Simulation summary

BaGeTeO₆ [P-6c2], substitutional Al impurity at the Ge site, under the most favorable growth conditions for the defect; r2SCAN with HSE06 band edges (remark: further charges may be stable); formation energy with Fermi level at valence band top (charge +1): 1.43 eV; formation energy with Fermi level at valence band top (charge 0): 1.08 eV; formation energy with Fermi level at valence band top (charge -1): 2.90 eV
Zn₄SeS₃ [P-43m], substitutional N impurity at the Se site, under the most favorable growth conditions for the defect; r2SCAN with HSE06 band edges (remark: further charges may be stable); formation energy with Fermi level at valence band top (charge +2): 3.06 eV; formation energy with Fermi level at valence band top (charge +1): 2.96 eV; formation energy with Fermi level at valence band top (charge -1): 3.01 eV
CaY₂O₄ [Cmcm], Ca interstitial, under the most favorable growth conditions for the defect; r2SCAN with HSE06 band edges (remark: further charges may be stable); formation energy with Fermi level at valence band top (charge +2): -3.87 eV
rock-salt lead telluride, Te-on-Pb antisite defect, under the most favorable growth conditions for the defect; r2SCAN+rVV10 with HSE06 band edges (remark: further charges may be stable); formation energy with Fermi level at valence band top (charge +2): 0.04 eV; formation energy with Fermi level at valence band top (charge +1): 0.56 eV; formation energy with Fermi level at valence band top (charge 0): 1.30 eV; formation energy with Fermi level at valence band top (charge -1): 1.99 eV; formation energy with Fermi level at valence band top (charge -2): 2.54 eV
BaAg₂O₂ [I4₁/amd], substitutional F impurity at the O site, at the chemical potentials of the host's decomposition phases; r2SCAN with HSE06 band edges; formation energy with Fermi level at valence band top (charge 0): 2.71 eV; formation energy with Fermi level at valence band top (charge -1): 4.84 eV
zinc-blende indium nitride, H at an interstitial site, under the most favorable growth conditions for the defect; r2SCAN with HSE06 band edges; formation energy with Fermi level at valence band top (charge +1): -0.11 eV; formation energy with Fermi level at valence band top (charge 0): 0.35 eV
Na2Ca3B5O8(SO4)2(OH)2Cl [C2/c], Li on Ca's site, site 4e at 0 0.39 0.25, in the growth that favours it most; r2SCAN with HSE06 band edges (remark: further charges may be stable); formation energy with Fermi level at valence band top (charge 0): 1.78 eV; formation energy with Fermi level at valence band top (charge -1): 3.72 eV
Ca₂HfO₄ [Pbam], substitutional Li impurity at the Ca site, under the most favorable growth conditions for the defect; r2SCAN with HSE06 band edges; formation energy with Fermi level at valence band top (charge +1): 1.62 eV; formation energy with Fermi level at valence band top (charge 0): 1.95 eV; formation energy with Fermi level at valence band top (charge -1): 2.92 eV
Ga₂AlN₃ [Imm2], Ga-on-Al antisite defect, under the most favorable growth conditions for the defect; r2SCAN with HSE06 band edges; formation energy with Fermi level at valence band top (charge 0): 0.07 eV
chalcopyrite lithium aluminum telluride, vacancy on the Al sublattice, under the most favorable growth conditions for the defect; r2SCAN+rVV10 with HSE06 band edges; formation energy with Fermi level at valence band top (charge +2): 1.34 eV; formation energy with Fermi level at valence band top (charge +1): 1.37 eV; formation energy with Fermi level at valence band top (charge -2): 4.80 eV; formation energy with Fermi level at valence band top (charge -3): 7.06 eV
Na₃SmBr₆ [R-3], Na interstitial, under the most favorable growth conditions for the defect; r2SCAN+rVV10 with HSE06 band edges (remark: further charges may be stable); formation energy with Fermi level at valence band top (charge +1): -3.86 eV; formation energy with Fermi level at valence band top (charge 0): 0.59 eV
antifluorite potassium hexachloroplatinate, substitutional Sr impurity at the K site, at the chemical potentials of the host's decomposition phases; r2SCAN+rVV10 with HSE06 band edges (remark: further charges may be stable); formation energy with Fermi level at valence band top (charge +1): -1.42 eV; formation energy with Fermi level at valence band top (charge 0): 0.73 eV
beta-mercury sulfide, substitutional N impurity at the S site, under the most favorable growth conditions for the defect; r2SCAN+rVV10 with HSE06 band edges; formation energy with Fermi level at valence band top (charge +3): 3.19 eV; formation energy with Fermi level at valence band top (charge +2): 3.44 eV
CsCdAsSe3 [P21/c], Er on Cd's site, in the growth that favours it most; r2SCAN+rVV10 with HSE06 band edges; formation energy with Fermi level at valence band top (charge +1): -0.21 eV; formation energy with Fermi level at valence band top (charge 0): 1.57 eV; formation energy with Fermi level at valence band top (charge -1): 3.07 eV
RbDyO₂ [R-3m], substitutional C impurity at the O site, under the most favorable growth conditions for the defect; r2SCAN with HSE06 band edges (remark: further charges may be stable); formation energy with Fermi level at valence band top (charge +4): -4.01 eV; formation energy with Fermi level at valence band top (charge +1): 2.75 eV; formation energy with Fermi level at valence band top (charge 0): 4.85 eV; formation energy with Fermi level at valence band top (charge -1): 8.28 eV; formation energy with Fermi level at valence band top (charge -2): 12.42 eV
delta-germanium disulfide [I4₁/acd], S-on-Ge antisite defect, under the most favorable growth conditions for the defect; r2SCAN+rVV10 with HSE06 band edges; formation energy with Fermi level at valence band top (charge +2): 1.06 eV; formation energy with Fermi level at valence band top (charge +1): 1.40 eV; formation energy with Fermi level at valence band top (charge 0): 2.40 eV; formation energy with Fermi level at valence band top (charge -1): 4.33 eV; formation energy with Fermi level at valence band top (charge -2): 6.73 eV
leiteite (zinc metaarsenite), substitutional N impurity at the O site, Wyckoff 4e, fractional coordinates (0.39, 0.63, 0.08), defect formation energy minimized over allowed chemical potentials; r2SCAN+rVV10 with HSE06 band edges; formation energy with Fermi level at valence band top (charge +1): 2.87 eV; formation energy with Fermi level at valence band top (charge 0): 3.13 eV; formation energy with Fermi level at valence band top (charge -1): 4.84 eV
lanthanum oxysulfate [C2/c], substitutional N impurity at the O site, 8f site at (0.09, 0.37, 0.79), most favorable growth conditions for the defect; r2SCAN with HSE06 band edges; formation energy with Fermi level at valence band top (charge +3): -0.18 eV; formation energy with Fermi level at valence band top (charge +2): 0.93 eV; formation energy with Fermi level at valence band top (charge 0): 3.45 eV; formation energy with Fermi level at valence band top (charge -1): 5.33 eV
Ba4Hf3O10 [I4/mmm], O vacancy, site 4e at 0 0 0.07, in the growth that favours it most; r2SCAN with HSE06 band edges (remark: further charges may be stable); formation energy with Fermi level at valence band top (charge +2): -6.23 eV; formation energy with Fermi level at valence band top (charge +1): -2.90 eV; formation energy with Fermi level at valence band top (charge 0): 1.41 eV
Ga7BN8 [Cm], Tm on Ga's site, site 4b at 0.34 0.24 0.17, in the growth that favours it most; r2SCAN with HSE06 band edges (remark: further charges may be stable); formation energy with Fermi level at valence band top (charge +2): 1.01 eV; formation energy with Fermi level at valence band top (charge 0): 1.54 eV; formation energy with Fermi level at valence band top (charge -1): 5.25 eV; formation energy with Fermi level at valence band top (charge -2): 8.70 eV
wolframite-type magnesium tungstate [P2/c], substitutional C impurity at the O site, 4g site at (0.28, 0.39, 0.06), under growth conditions most favorable to the defect; r2SCAN with HSE06 band edges (remark: further charges may be stable); formation energy with Fermi level at valence band top (charge -2): 11.59 eV
CuBeGaSe₃ [Cm], substitutional N impurity at the Se site, at (0.18, 0, 0.41) on Wyckoff site 2a, growth optimized to form this defect; r2SCAN with HSE06 band edges; formation energy with Fermi level at valence band top (charge 0): 2.16 eV; formation energy with Fermi level at valence band top (charge -1): 2.28 eV
monoclinic zinc metasilicate pyroxene, substitutional N impurity at the O site, 8f site at (0.14, 0.47, 0.47), most favorable growth conditions for the defect; r2SCAN with HSE06 band edges; formation energy with Fermi level at valence band top (charge +1): 1.51 eV; formation energy with Fermi level at valence band top (charge 0): 2.65 eV; formation energy with Fermi level at valence band top (charge -1): 5.01 eV
Cd₄OS₃ [Pmn2₁], S-on-O antisite defect, under the most favorable growth conditions for the defect; r2SCAN with HSE06 band edges; formation energy with Fermi level at valence band top (charge 0): 0.10 eV
magnesium orthotellurate [R3], Mg-on-Te antisite defect, under the most favorable growth conditions for the defect; r2SCAN with HSE06 band edges (remark: further charges may be stable); formation energy with Fermi level at valence band top (charge -3): 15.40 eV; formation energy with Fermi level at valence band top (charge -4): 20.27 eV
Ba₂Ge [Pnma], substitutional As impurity at the Ge site, under the most favorable growth conditions for the defect; r2SCAN with HSE06 band edges (remark: further charges may be stable); formation energy with Fermi level at valence band top (charge +1): -0.20 eV; formation energy with Fermi level at valence band top (charge 0): 0.11 eV
arsenopyrite-type RuSbTe [P21/c], O on Te's site, in the growth that favours it most; r2SCAN with HSE06 band edges (remark: further charges may be stable); formation energy with Fermi level at valence band top (charge +4): 2.90 eV; formation energy with Fermi level at valence band top (charge +3): 2.50 eV; formation energy with Fermi level at valence band top (charge +2): 2.21 eV; formation energy with Fermi level at valence band top (charge +1): 2.34 eV; formation energy with Fermi level at valence band top (charge 0): 2.77 eV; formation energy with Fermi level at valence band top (charge -2): 4.43 eV
alpha-silicon nitride, substitutional S impurity at the N site, growth environment most conducive to this defect, lattice site 6c (0.0, 0.69, 0.04); r2SCAN with HSE06 band edges; formation energy with Fermi level at valence band top (charge +1): 0.04 eV; formation energy with Fermi level at valence band top (charge -1): 8.99 eV; formation energy with Fermi level at valence band top (charge -2): 13.82 eV; formation energy with Fermi level at valence band top (charge -3): 19.03 eV
Ca4(CN2)N2 [Pnma], interstitial Cu, in the growth that favours it most; r2SCAN with HSE06 band edges (remark: further charges may be stable); formation energy with Fermi level at valence band top (charge 0): 3.46 eV; formation energy with Fermi level at valence band top (charge -1): 4.94 eV; formation energy with Fermi level at valence band top (charge -2): 7.53 eV
BiB₂O₄F [P3₂], F-on-O antisite defect, at (0.15, 0.59, 0.31) on Wyckoff site 3a, growth optimized to form this defect; r2SCAN with HSE06 band edges (remark: further charges may be stable); formation energy with Fermi level at valence band top (charge +1): -2.82 eV; formation energy with Fermi level at valence band top (charge 0): 1.90 eV; formation energy with Fermi level at valence band top (charge -1): 5.76 eV
palladium(II) selenide [P4₂/mbc], vacancy on the Pd sublattice, Wyck. 8h, x/a = 0.23, y/b = 0.36, z/c = 0, allowed chemical potentials that minimize the defect's E_f; r2SCAN with HSE06 band edges; formation energy with Fermi level at valence band top (charge -1): 1.95 eV; formation energy with Fermi level at valence band top (charge -2): 3.06 eV
Ti₃GeO₈ [C222], substitutional Sb impurity at the Ge site, under the most favorable growth conditions for the defect; r2SCAN with HSE06 band edges (remark: further charges may be stable); formation energy with Fermi level at valence band top (charge +1): -2.97 eV